r2SCAN run on orthorhombic MoFe₂Pt₅ (#55) finished: DOS at EF with SOC = 0.62 per eV per atom
r2SCAN run on La2AlSn (Amm2) finished: DOS at EF with SOC = 0.49 per eV per atom
r2SCAN run on tetragonal Y₂Ni₃AuSi₄ (#115) finished: DOS at EF with SOC = 0.36 per eV per atom
r2SCAN run on rhombohedral Sc₄Ir₂Si (#166) finished: DOS at EF with SOC = 0.38 per eV per atom, cohesive energy with SOC = 5.64 eV/atom
r2SCAN+U run on orthorhombic CuNiAuO₄ (#74) finished: DOS at EF with SOC = 0.33 per eV per atom
r2SCAN run on PtAuSn4 (P4/mmm) finished: DOS at EF with SOC = 0.39 per eV per atom
r2SCAN run on orthorhombic HfRhAu₂ (#63) finished: DOS at EF with SOC = 0.43 per eV per atom
r2SCAN run on tetragonal Ti₂WFe (#123) finished: DOS at EF with SOC = 1.06 per eV per atom, cohesive energy with SOC = 5.39 eV/atom
r2SCAN+rVV10 run on orthorhombic Ba₃Pd₂Bi₃ (#63) finished: DOS at EF with SOC = 0.36 per eV per atom
r2SCAN run on Pd4Pt2Bi (C2/m) finished: DOS at EF with SOC = 0.87 per eV per atom
r2SCAN run on monoclinic Ca₄PtAu (#15) finished: DOS at EF with SOC = 0.57 per eV per atom
r2SCAN run on RhPt9Zn2 (P4/mmm) finished: DOS at EF with SOC = 0.88 per eV per atom, cohesive energy with SOC = 4.79 eV/atom
r2SCAN run on monoclinic BaAu₁₁Al (#12) finished: DOS at EF with SOC = 0.27 per eV per atom
r2SCAN+rVV10 run on trigonal ordered HgTe₀.₂Se₀.₈ (#156) finished: DOS at EF with SOC = 0.02 per eV per atom
r2SCAN run on tetragonal Fe₂IrPt (#139) finished: DOS at EF with SOC = 0.51 per eV per atom, cohesive energy with SOC = 5.44 eV/atom
r2SCAN run on hexagonal ZrMn₆Sn₄Ge₂ (#191) finished: DOS at EF with SOC = 0.79 per eV per atom
r2SCAN run on orthorhombic ScMg₂Sn₃ (#65) finished: DOS at EF with SOC = 0.43 per eV per atom
r2SCAN run on monoclinic Ag₅BiSe₅ (#12) finished: DOS at EF with SOC = 0.37 per eV per atom
r2SCAN run on hexagonal SrPt (#194) finished: DOS at EF with SOC = 0.30 per eV per atom
r2SCAN run on monoclinic Hf₂Pd₆Au (#12) finished: DOS at EF with SOC = 0.62 per eV per atom
r2SCAN run on tetragonal BaCuSn₃ (#107) finished: DOS at EF with SOC = 0.25 per eV per atom
r2SCAN run on tetragonal CaThH₄ (#123) finished: DOS at EF with SOC = 0.24 per eV per atom
r2SCAN run on MgPt3Zn2 (P4/mmm) finished: DOS at EF with SOC = 0.20 per eV per atom, cohesive energy with SOC = 4.04 eV/atom
r2SCAN run on cubic HfPdCuAl (#216) finished: DOS at EF with SOC = 0.37 per eV per atom